Compound	Symmetry	Functional	μ$_{eff}$ (free f ion, 300 K) [μ_B]
EuMg2NbN4	Fmm2	the free ion's multiplets	3.1
AlB2-type ytterbium diboride	-	the free ion's multiplets	4.5
EuTiO3Cl	C2/m	the free ion's multiplets	3.1
TmWIr$_{6}$	No. 123	the free ion's multiplets	7.6
YbOCl (ytterbium oxychloride)	No. 129	the free ion's multiplets	4.5
Yb$_{2}$Ge	No. 225	the free ion's multiplets	0.00